## monoclinic Na<sub>2</sub>Sb<sub>2</sub>C<sub>2</sub>O<sub>4</sub>F<sub>6</sub> [C2/c]
r2SCAN results
phonon contribution to the entropy (T = 50 K): 48 J/(mol K)
phonon contribution to the entropy (T = 100 K): 133 J/(mol K)
phonon contribution to the entropy (T = 200 K): 280 J/(mol K)
phonon contribution to the entropy (T = 298 K): 392 J/(mol K)
phonon contribution to the entropy (T = 600 K): 624 J/(mol K)
phonon contribution to the entropy (T = 1000 K): 813 J/(mol K)